First-principles data

| Formula | Symmetry | Theory | Result |
|---|---|---|---|
| Ca3 Hf1 N6 Zr2 | C2/m | r²SCAN | √⟨u²⟩ per Cartesian component for Ca at 0 K 0.043 angstrom; √⟨u²⟩ per Cartesian component for Hf at 0 K 0.028 angstrom; √⟨u²⟩ per Cartesian component for Zr at 0 K 0.033 angstrom; √⟨u²⟩ per Cartesian component for N at 0 K 0.053 angstrom |
| BaMn2AsP | I4mm | r²SCAN | √⟨u²⟩ per Cartesian component for Ba at 0 K 0.043 angstrom; √⟨u²⟩ per Cartesian component for Mn at 0 K 0.046 angstrom; √⟨u²⟩ per Cartesian component for As at 0 K 0.042 angstrom; √⟨u²⟩ per Cartesian component for P at 0 K 0.051 angstrom |
| BaZnCl4 | Pnna | r2SCAN+rVV10 | √⟨u²⟩ per Cartesian component for Ba at 0 K 0.044 angstrom; √⟨u²⟩ per Cartesian component for Zn at 0 K 0.054 angstrom; √⟨u²⟩ per Cartesian component for Cl at 0 K 0.066 angstrom |
| sodalite-type Li4Al3Ge3O12Br | - | r²SCAN | √⟨u²⟩ per Cartesian component for Li at 0 K 0.088 angstrom; √⟨u²⟩ per Cartesian component for Al at 0 K 0.045 angstrom; √⟨u²⟩ per Cartesian component for Ge at 0 K 0.037 angstrom; √⟨u²⟩ per Cartesian component for O at 0 K 0.058 angstrom; √⟨u²⟩ per Cartesian component for Br at 0 K 0.055 angstrom |
| O8 Sn3 Zn2 | C2/m | r²SCAN | √⟨u²⟩ per Cartesian component for Zn at 0 K 0.041 angstrom; √⟨u²⟩ per Cartesian component for Sn at 0 K 0.032 angstrom; √⟨u²⟩ per Cartesian component for O at 0 K 0.053 angstrom |
| SrAu3In3 | Pmmn | r²SCAN | √⟨u²⟩ per Cartesian component for Sr at 0 K 0.048 angstrom; √⟨u²⟩ per Cartesian component for Au at 0 K 0.039 angstrom; √⟨u²⟩ per Cartesian component for In at 0 K 0.041 angstrom |
| Au1 Ge1 Sc1 | F-43m | r²SCAN | √⟨u²⟩ per Cartesian component for Sc at 0 K 0.044 angstrom; √⟨u²⟩ per Cartesian component for Au at 0 K 0.033 angstrom; √⟨u²⟩ per Cartesian component for Ge at 0 K 0.040 angstrom |
| SrYScTe4 | P2/m | r2SCAN+rVV10 | √⟨u²⟩ per Cartesian component for Sr at 0 K 0.046 angstrom; √⟨u²⟩ per Cartesian component for Y at 0 K 0.043 angstrom; √⟨u²⟩ per Cartesian component for Sc at 0 K 0.050 angstrom; √⟨u²⟩ per Cartesian component for Te at 0 K 0.040 angstrom |
| LaRuGe3 | I4mm | r²SCAN | √⟨u²⟩ per Cartesian component for La at 0 K 0.036 angstrom; √⟨u²⟩ per Cartesian component for Ru at 0 K 0.033 angstrom; √⟨u²⟩ per Cartesian component for Ge at 0 K 0.043 angstrom |
| B3 Ge1 | Imma | r²SCAN | √⟨u²⟩ per Cartesian component for Ge at 0 K 0.037 angstrom; √⟨u²⟩ per Cartesian component for B at 0 K 0.051 angstrom |
| Co1 F6 Ge1 | R-3 | r2SCAN+U | √⟨u²⟩ per Cartesian component for Co at 0 K 0.042 angstrom; √⟨u²⟩ per Cartesian component for Ge at 0 K 0.036 angstrom; √⟨u²⟩ per Cartesian component for F at 0 K 0.062 angstrom |
| Ni7 Si1 | Fm-3m | r²SCAN | √⟨u²⟩ per Cartesian component for Ni at 0 K 0.039 angstrom; √⟨u²⟩ per Cartesian component for Si at 0 K 0.049 angstrom |